Within DFT (r2SCAN), Ga2HgMg3Gd3 (space group P-62m) is found to have a Gd-site Vzz of -11.0 ×10²¹ V/m², an electric field gradient asymmetry η at the gadolinium nucleus of 0.90, a Gd quadrupolar coupling magnitude of 338 MHz, a position of the highest-frequency peak in the gadolinium NQR spectrum of 190 MHz and a Mg-site Vzz of 0.04 ×10²¹ V/m². Zr2FeLiO6 (space group R3) was studied in MACE-MPA-0 (machine-learned potential), where its frequency of the lowest Γ-point optical mode (negative values denote imaginary frequencies) equals 150.2 cm^-1. Within DFT (r2SCAN), AlZn17Y (space group R3m) is found to have an average Bader volume of Y of 16.0 Å3, an average Bader volume of Zn of 15.2 Å3 and an average Bader volume of Al of 17.1 Å3. Within r²SCAN+U, FeIn2TeO8 (space group Cmmm) (remark: may be too low, without LO-TO splitting) is found to have a maximum phonon wavenumber of 789 cm^-1. Within r²SCAN+U+rVV10 shifted to the HSE06 gap, VMn3I8 (space group R-3m) is found to have a direct absorption onset at α = 1 μm⁻¹ of 3.86 eV, a calculated absorption onset relative to the band gap of 0.71 eV, a direct absorption onset at α = 10 μm⁻¹ of 4.43 eV, an α_dir(589 nm) of 0.00 per μm and a maximum theoretical PV efficiency for a 0.5-micrometer-thick absorber (direct absorption only) of 0.5 %. LiTa2 (space group P2_1/m) (under an applied pressure of 15 GPa) was studied in CHGNet 0.3.0 (machine-learned potential) (remark: doubtful: it relaxed to a cell whose proportions differ from the given one's by over 8%), where its volume per atom equals 15.4 Å³ per atom. IrAg3F8 (space group C2) was studied in DFT (r2SCAN) (remark: has imaginary modes), where its phonon ω_min (imaginary modes negative) equals -137 cm^-1. Chlorine incorporated on the oxygen sublattice (Cl(O)) in Ga2Pr4O9 (space group P2_1/c) (Wyckoff position 4e at (0.42, 0.0, 0.11)) was studied in r²SCAN with HSE06 band edges (remark: 4f levels left out), where its (+/-) level relative to the valence band maximum equals 4.27 eV and its (+/-) level's depth below the conduction band minimum equals 0.89 eV.